DFT results

DFT-r2SCAN gives amorphous Al0.54B0.46O1.5 (remark: a learned potential made the glass) a static dielectric constant of 6.324.
DFT-r2SCAN gives Ta2CP (space group P6_3/mmc) a states at Fermi level with spin-orbit coupling of 0.30 per eV per atom and a cohesive energy with spin-orbit coupling of 7.34 eV/atom.